First-principles data

Compound; Symmetry; Theory; Reflectivity at 450 nm [%]; Reflectivity at 550 nm [%]; Reflectivity at 633 nm [%]; Reflectivity at 650 nm [%]
Y₅Sb₄Te; Immm, #71; r2SCAN+rVV10; 37; 39; 37; 37
La3Te2S; P-3m1; r2SCAN+rVV10; 15; 19; 27; 30
ZrRh₅As; P4/mmm, #123; r²SCAN; 57; 54; 51; 51
CaRh₃SnGe; P6̄m2, #187; r²SCAN; 48; 60; 67; 67
Co₂AuS₄; Fd3̄m, #227; r²SCAN; 42; 47; 47; 46
Ti₂InGa; P4/mmm, #123; r²SCAN; 45; 48; 48; 48
Sr₂PdO₄; I4/mmm, #139; r²SCAN; 14; 19; 26; 27
Mn6FeRu; Cmmm; r²SCAN; 56; 59; 56; 56
Co₂RuInC; P4/mmm, #123; r²SCAN; 41; 50; 54; 54
La₂IrPt₃Sn₄; P4̄m2, #115; r²SCAN; 40; 50; 49; 51
NbPt₅Zn; P4/mmm, #123; r²SCAN; 66; 61; 57; 57
Ag₂Au₂Bi; C2/m, #12; r²SCAN; 62; 68; 69; 69
Ba2Au4Sn3Bi; P-4m2; r²SCAN; 50; 52; 53; 54
Sr2AuAl4Si3; P-4m2; r²SCAN; 56; 53; 57; 58
Mg₂Pd₅GeSi₂; P4/mbm, #127; r²SCAN; 47; 61; 62; 64
NiPt₃; Pmm2, #25; r²SCAN; 63; 69; 72; 73
Mg3Zn2Ga3; Cmcm; r²SCAN; 75; 71; 67; 67
LaCuAl; C2/m, #12; r²SCAN; 53; 55; 56; 57